Computed values

K<sub>2</sub>CuCl (Cmcm, orthorhombic) by DFT-LDA -> DOS near E<sub>F</sub> (about ±0.2 eV) 0.207 states/eV per atom
PuRu<sub>2</sub>Si<sub>2</sub> (Fmmm, orthorhombic), under biaxial strain of +3.6% in the (001) plane, other dimensions fixed by PBEsol+SOC (remark: not the ground state) -> magnetic moment 0.00 μB/atom